According to PBEsol+DMFT at 600 K with a fixed double counting, AgV3S6 (P31m) (double counting: fixed, kelvin: 600) has a magnetic ions' share of the states at the poorer edge of the gap by DMFT, taken as 0 if there is no gap or a wide band sets it of 0.0 % and an electronic heat capacity coefficient by DMFT of 50 mJ/(mol K²). At the PBEsol+DMFT at 600 K level, Sr3Rh2O7 (#139) (double counting: following, kelvin: 600) shows a magnetic ions' share of the states at the poorer edge of the gap by DMFT, taken as 0 if there is no gap or a wide band sets it of 0.0 % and an electronic heat capacity coefficient by DMFT of 41 mJ/(mol K²).